{"formula": "tetragonal Ba2AuGa3Ge4", "sg": "P-4m2", "xc": "r2SCAN", "ΔHf [eV per atom]": -0.45}
{"formula": "monoclinic ScZrCo", "sg": "Cm", "xc": "r2SCAN", "stiffness matrix element C11 [GPa]": 131, "stiffness matrix element C12 [GPa]": 55.7, "stiffness matrix element C13 [GPa]": 61.8, "stiffness matrix element C22 [GPa]": 145, "stiffness matrix element C23 [GPa]": 71.0, "stiffness matrix element C33 [GPa]": 133}
{"formula": "tetragonal Sr3SiO5", "sg": "I4/mcm", "case": "hole carriers", "xc": "HSE06 with spin–orbit coupling", "Seebeck coefficient at 900 K and a carrier concentration of 1e+18 cm⁻³ [μV/K]": 856, "Seebeck coefficient at 900 K and a carrier concentration of 1e+19 cm⁻³ [μV/K]": 658, "Seebeck coefficient at 900 K and a carrier concentration of 1e+20 cm⁻³ [μV/K]": 459, "Seebeck coefficient at 900 K and a carrier concentration of 1e+21 cm⁻³ [μV/K]": 260}
{"formula": "monoclinic Co2SeS", "sg": "P2", "xc": "r2SCAN+rVV10", "atomic volume [Å³ per atom]": 17.5}
{"formula": "PtSe2 monolayer/TaN(100) interface", "xc": "r2SCAN+rVV10", "remark": "the sheet didn't stay whole", "interlayer spacing at the contact [Å]": 2.586, "work function Φ of the contact [eV]": 3.138, "vacuum-level shift ΔE_vac upon sheet adsorption [eV]": 1.700}
{"formula": "orthorhombic Ce3Pt3InSn2", "sg": "Amm2", "xc": "r2SCAN", "n(In 5s) per atom summed over filled states": 1.1, "indium 5s band centre (filled states only, Fermi level at zero) [eV]": -5.74, "n(In 5p) per atom summed over filled states": 2.1, "indium 5p band centre (filled states only, Fermi level at zero) [eV]": -2.52, "n(Sn 5s) per atom summed over filled states": 1.3, "tin 5s band centre (filled states only, Fermi level at zero) [eV]": -7.68}
{"formula": "Fm-3m BaSe(100)/I-42d MgGeP2(110) junction", "xc": "r2SCAN+rVV10 with HSE06 band edges", "valence-band offset (BaSe minus MgGeP2) [eV]": -0.289, "conduction-band offset (BaSe minus MgGeP2) [eV]": 0.293}
{"formula": "orthorhombic Cd4OS3", "sg": "Pmn2_1", "case": "F_{S} defect, Wyckoff position 4b at (0.25, 0.33, 0.11), most favourable chemical potential limit for the defect", "xc": "r2SCAN with HSE06 band edges", "defect formation energy E^f for a mid-gap Fermi level [eV]": -0.16}